At the r2SCAN meta-GGA level, Th7Ir3 (P63mc) shows a minimum eigenvalue of the electron-phonon resistivity tensor ρe-ph at room temperature of 252.46 μΩ-cm.

According to r2SCAN meta-GGA, cubic Nb2MoRu (Fm-3m) has a minimum eigenvalue of the electron-phonon resistivity tensor ρe-ph at room temperature of 11.35 μΩ-cm.